DFT results

[r2SCAN] Rh₂PtZn₈ in Immm, orthorhombic: mean Bader charge on rhodium atoms = -0.80 e, mean Bader charge on platinum atoms = -1.12 e, mean Bader charge on zinc atoms = 0.34 e